Computed values

| crystal | space group | theory | result |
|---|---|---|---|
| CdZnLi8N4 | P2/m | PET-OMat-S (machine-learned potential) | unit cell volume 152.1 Å³; number of formula units Z 1 |
| PrIr3Al2 | P6/mmm | r2SCAN | unit-cell volume 104.0 Å³; number of formula units Z 1 |
| InPt3 | P6_3/mmc | PBEsol | cell volume V 128.0 Å³; number of formula units Z 2; volume per atom 16.00 Å³ |
| KF | Fm-3m | AM05 | conventional cell volume (Z = 4) 155.1 Å³ |